Simulation summary

At the HSE06 + SOC level, n-type conduction in rhombohedral Sr2Ti7O16 in R-3 (remark: The electrons are so heavy that they may hop rather than move in bands, which the calculation assumes) shows a Seebeck coefficient at 300 K (doping 1e+18 per cm³) of -817 μV/K, a Seebeck coefficient at 300 K (doping 1e+19 per cm³) of -619 μV/K, a Seebeck coefficient at 300 K (doping 1e+20 per cm³) of -420 μV/K and a Seebeck coefficient at 300 K (doping 1e+21 per cm³) of -223 μV/K. At the r2SCAN+rVV10 with HSE06 band edges level, Si on Sb's site in K2AgSbS4 in Pnn2 (remark: further charges may be stable) shows a transition level above valence band (0/-1) of 0.76 eV and a transition level below conduction band (0/-1) of 1.44 eV. At the DFT-r2SCAN level, orthorhombic TiCoPt in Cmcm shows a plasma frequency of 3.71 eV, a rms Fermi velocity of 3.74 ×10⁵ m/s, a resistivity times mean free path of 14.5 ×10⁻¹⁶ Ω m², a lowest plasma frequency of 1.94 eV, a highest plasma frequency of 4.94 eV and a resistivity times mean free path along best axis of 8.18 ×10⁻¹⁶ Ω m². At the DFT-r2SCAN level, hexagonal Sc2BiP in P63/mmc shows a shear modulus of 40.2 GPa, a Young's modulus of 103 GPa, a Poisson ratio of 0.28, a density of 6.05 g/cm³, a hydrostatic bulk modulus of 78.4 GPa and a universal anisotropy index of 1.2. At the Hartree-Fock level, Rb4NaAgLi2Te4 in I-42m (remark: doubtful: it includes the strain energy of another functional's geometry) shows an energy of mixing from Rb2NaLiTe2 and Rb2AgLiTe2 in the P-4m2 structure of 0.789 meV/atom. At the r2SCAN+U level, rhombohedral LiBa4CrRe2O12 in R-3m shows a volume of 13.0 Å³/atom. At the DFT-r2SCAN level, monoclinic VPtGe in P21/m shows a formation energy of -0.47 eV/atom. According to DFT-r2SCAN, Pd2Al3 in I4/mmm has a bulk modulus of 151 GPa. At the r2SCAN+rVV10 level, the cubic NbNOF6 (111) surface in I213 shows a surface energy of 0.22 J/m2. According to r2SCAN+U, calcium-ferrite-type CaCo2O4 has a bulk over shear modulus of 1.62, a longitudinal sound speed of 8.36 km/s, a transverse sound speed of 4.87 km/s, a mean sound speed of 5.40 km/s, a Debye temperature of 763 K and a minimum lattice thermal conductivity of 2.3 W/(m K). At the PET-OMAD-S (machine-learned potential) level, rhombohedral In4Al3As4Sb3 in R3m (remark: without LO-TO splitting) shows a highest zone-center phonon frequency of 345 cm-1. According to DFT-r2SCAN, the (001) surface of Na3AlH6 in P21/c (ending in H over H and NaAl, from the bulk band edges) has a surface ionization energy of 4.90 eV.